DFT results

r2SCAN+rVV10 gives RbAgUTe3 [Cmcm] a Vzz(Rb) of 0.69 ×10²¹ V/m², a η of the EFG at Rb of 0.28, an unsigned quadrupole coupling constant (QCC) of Rb of 2.23 MHz, a Rb NQR frequency ν_NQR (highest line) of 1.13 MHz, a Vzz(Ag) of -1.70 ×10²¹ V/m² and a η of the EFG at Ag of 0.42.
r2SCAN gives Ir2RhMg3Y2La [Amm2, no. 38] a Vzz(La) of -2.25 ×10²¹ V/m², an unsigned quadrupole coupling constant (QCC) of La of 11.2 MHz, a La NQR frequency ν_NQR (highest line) of 2.35 MHz, a Vzz(Y) of 3.48 ×10²¹ V/m² and a η of the EFG at Y of 0.80.
r2SCAN+rVV10 predicts that the copper manganese tin telluride Cu2MnSnTe4 [I-42m, no. 121] has a Vzz(Cu) of -0.50 ×10²¹ V/m², a η of the EFG at Cu of 0.01, an unsigned quadrupole coupling constant (QCC) of Cu of 2.66 MHz, a Cu NQR frequency ν_NQR (highest line) of 1.33 MHz, a Vzz(Mn) of -0.33 ×10²¹ V/m² and a η of the EFG at Mn of 0.05.
r2SCAN+U gives Ca2FeRhO6 [P21/c] a Vzz(Rh) of 10.5 ×10²¹ V/m² and a η of the EFG at Rh of 0.38.
r2SCAN gives Zr5InSb3 [P63/mcm] a Vzz(In) of 5.93 ×10²¹ V/m², a η of the EFG at In of 0.00, an unsigned quadrupole coupling constant (QCC) of In of 111 MHz, an In NQR frequency ν_NQR (highest line) of 18.4 MHz, a Vzz(Sb) of 1.95 ×10²¹ V/m² and a η of the EFG at Sb of 0.89.
r2SCAN predicts that Rh2LaB2C [I4/mmm, no. 139] has a Vzz(La) of 4.23 ×10²¹ V/m², a η of the EFG at La of 0.00, an unsigned quadrupole coupling constant (QCC) of La of 21.1 MHz, a La NQR frequency ν_NQR (highest line) of 4.52 MHz, a Vzz(Rh) of 12.2 ×10²¹ V/m² and a η of the EFG at Rh of 0.00.
r2SCAN gives Au5In intermetallic [C2/m, no. 12] a Vzz(In) of -2.15 ×10²¹ V/m², a η of the EFG at In of 0.07, an unsigned quadrupole coupling constant (QCC) of In of 40.2 MHz and an In NQR frequency ν_NQR (highest line) of 6.70 MHz.
r2SCAN gives the indium ruthenium oxide InRuO4 [P2/c, no. 13] a Vzz(In) of 4.97 ×10²¹ V/m², a η of the EFG at In of 0.97, an unsigned quadrupole coupling constant (QCC) of In of 92.9 MHz, an In NQR frequency ν_NQR (highest line) of 14.2 MHz, a Vzz(Ru) of 1.69 ×10²¹ V/m² and a η of the EFG at Ru of 0.10.